Calculated properties

At the HSE06 hybrid DFT level, Ba₃CaCu₆La₂O₁₃ [Cm] shows a calculated minimum direct band gap of 2.20 eV.
According to r2SCAN with HSE06 band edges, a S atom occupying a F lattice site in AsFHg₂O₄ [C2/c] (remark: further charges may be stable) has a zero-phonon line energy E_ZPL for capture of a hole by the defect with charge -1 of 1.16 eV, a Franck–Condon shift for hole capture at charge -1 of 0.45 eV, a classical NMP hole-capture barrier (initial charge state -1) of 0.28 eV and a luminescence band maximum for radiative capture of a hole by the defect with charge -1 of 0.71 eV.
At the r2SCAN meta-GGA level, Al₂IrSr [R3̄m] shows an Ir 5d orbital occupancy per atom of 8.3, an occupied Ir 5d band center relative to the Fermi level of -2.76 eV, an Al 3p orbital occupancy per atom of 2.4 and an occupied Al 3p band center relative to the Fermi level of -3.02 eV.
According to r2SCAN meta-GGA, CaFe₃Si₂ [P6₃/mmc] has a shear modulus of 62.3 GPa, an E of 154 GPa, a ν of 0.23, a ρ_calc of 4.65 g/cm3, a K of 91.8 GPa and a universal elastic anisotropy (AU) of 0.31.
At the RPA@r2SCAN level, CaPd3B [Pm-3m] (remark: doubtful: it includes the strain energy of another functional's geometry) shows a formation energy of -0.5 eV atom⁻¹.
According to GW (G₀W₀@r2SCAN), Cu2MgSiSeS3 [Cm] has a Z_VBM of 0.72 and a CBM quasiparticle weight Z of 0.80.
According to HSE06 hybrid DFT, B on Si's site next to a vacancy of O in alpha-quartz SiO2 [P3221] has a (+/0) thermodynamic transition level above the valence band edge of 4.62 eV, a (+/0) thermodynamic transition level below the conduction band edge of 3.16 eV, a (0/−) thermodynamic transition level above the valence band edge of 5.24 eV and a (0/−) thermodynamic transition level below the conduction band edge of 2.55 eV.
At the r2SCAN with HSE06 band edges level, crystalline CdTi in contact with a-Al₂O₃, interfacial oxygen 2 nm⁻² (remark: a learned potential made the glass; doubtful) shows a p-type barrier height of 4.511 eV.